Computed values

Compound; Space group; Functional; Energy separation between the two highest valence bands [eV]
triclinic Cu4Ga3AlSe8; P1; r2SCAN; 0.05
Dion–Jacobson rubidium calcium niobate; -; r2SCAN; 0.00
monoclinic K2PbHgF8; P2/m; r2SCAN; 0.52
monoclinic K3Pr2PmSe6; C2/m; r2SCAN+rVV10; 0.00
trigonal Cs2LiGaF6; P-3m1; r2SCAN; 0.00
hexacelsian (barium aluminum silicate); P-3; r2SCAN; 0.00
rhombohedral Ge4Te3Se; R3m; r2SCAN+rVV10; 0.18
Ra2InTaO6; Fm-3m; r2SCAN; 0.00
rhombohedral HgCd4Se5; R3m; r2SCAN+rVV10; 0.00
triclinic Cs4CdGe2O7; P-1; r2SCAN; 0.31
triclinic C12H5N5O2S6; P-1; r2SCAN+rVV10; 0.00
SrZn(CN2)2; Cmcm; r2SCAN; 0.06
Ge(SO3)2; P21/c; r2SCAN; 0.00
orthorhombic magnesium wolframate (MgWO4); Pbcn; r2SCAN; 0.06
triclinic C16H11BrCl2O2; P-1; r2SCAN+rVV10; 0.16
trigonal CaInP; P3m1; r2SCAN+rVV10; 1.27
triclinic C10H16N4O8P2; P-1; r2SCAN+rVV10; 0.39
monoclinic C2H8Li2N8O8; C2/c; r2SCAN+rVV10; 0.18
C11H15NO2; P21; r2SCAN+rVV10; 0.00
orthorhombic Ba2CaOsN4; Pmmn; r2SCAN; 0.00
AsIO5; Cc; r2SCAN; 0.45
monoclinic Cs2Tl2TeSe2; C2/m; r2SCAN+rVV10; 0.05
orthorhombic C7H5N5O3; Pnma; r2SCAN+rVV10; 0.00
tetragonal NdBi2O4I; P4/mmm; r2SCAN; 0.17